| Crystal | Space group | Theory | Volume at 300 K from a machine-learned potential including vibrational effects [Å³/atom] |
|---|---|---|---|
| LaAsO4 | I41/amd, no. 141 | a learned potential, at 300 K with vibrations, on a structure that the potential relaxed and DFT didn't | 14.84 |